Calculated properties

formula  space group  functional  result
orthorhombic TiNbF<sub>8</sub>  Cmmm  HSE06  unit cell volume (20 atoms) 284.4 Å³
NaZnHgGaO4  I-4  PBEsol  unit cell volume (Z = 2) 218.4 Å³
orthorhombic SrCoF<sub>4</sub>  Cmcm  r²SCAN  unit cell volume (24 atoms) 335.2 Å³
orthorhombic ScSbS<sub>3</sub>  Pnma  r2SCAN+rVV10  unit cell volume (Z = 4) 438.8 Å³
cubic MnPd<sub>2</sub>Sn  Fm-3m  OFR2  unit cell volume 254.8 Å³; number of formula units Z 4
monoclinic HgCd<sub>3</sub>S<sub>3</sub>Te  Cm  SevenNet-l3i5 (machine-learned potential)  unit cell volume 460.0 Å³; number of formula units Z 2
Cu3AgCl4  I-42m  r²SCAN  unit cell volume 333.8 Å³; number of formula units Z 2
tetragonal HfGa<sub>2</sub>Al  I4/mmm  WC  unit cell volume (Z = 2) 134.0 Å³
orthorhombic Fe<sub>2</sub>BC  Amm2  r2SCAN+rVV10  unit cell volume (Z = 2) 66.04 Å³
tetragonal aluminium (Al)  I4/mmm  LDA  unit cell volume 70.87 Å³; number of atoms in the cell 4; volume per atom 17.72 Å³
tetragonal BePbCd<sub>2</sub>S<sub>4</sub>  I-42m  PET-OMat-S (machine-learned potential)  unit cell volume 386.9 Å³; number of formula units Z 2; volume per atom 24.18 Å³
TiMoCoAl5  P4/mmm  PBE  unit cell volume 117.6 Å³; number of formula units Z 1
tetragonal HfWO<sub>4</sub>  P4/mmm  PBE+rVV10L  unit cell volume 62.15 Å³; number of atoms in the cell 6
tetragonal Zr<sub>2</sub>Ge  P4/nmm  PET-MAD-S 1.6 (machine-learned potential)  unit cell volume (6 atoms) 122.5 Å³
triclinic Cs<sub>12</sub>S<sub>3</sub>I<sub>5</sub>  P-1  r2SCAN+rVV10  unit cell volume (20 atoms) 1105 Å³; volume per atom 55.24 Å³
orthorhombic NaLaHf<sub>2</sub>O<sub>6</sub>  Pmn2<sub>1</sub>  r²SCAN  unit cell volume 264.4 Å³; number of atoms in the cell 20; volume per atom 13.22 Å³
cubic CaScZnGa  F-43m  r²SCAN  unit cell volume (16 atoms) 336.7 Å³
AuAgF6  P312  SevenNet-0 (machine-learned potential)  unit cell volume (Z = 1) 120.4 Å³
W7Cr6  R-3m  r²SCAN  unit cell volume (hexagonal axes, 39 atoms) 543.7 Å³; volume per atom 13.94 Å³
gallium(III) arsenide (GaAs)  -  LAK  unit cell volume (Z = 4) 190.8 Å³
hexagonal HgBeS<sub>2</sub>  P6<sub>3</sub>mc  PET-OMAD-S (machine-learned potential)  unit cell volume 152.8 Å³; number of atoms in the cell 8
tetragonal IrTi<sub>4</sub>Al<sub>5</sub>  P4/mmm  r2SCAN+rVV10  unit cell volume (Z = 1) 155.8 Å³; volume per atom 15.58 Å³
zincblende beryllium sulphide  -  rSCAN  unit cell volume (Z = 4) 115.4 Å³
HfMoCN  P3m1  SevenNet-l3i5 (machine-learned potential)  unit cell volume 44.38 Å³; number of formula units Z 1